With HSE06, we obtain for BaMnFeOSe2 [P21/m] a calculated min. direct gap of 3.08 eV.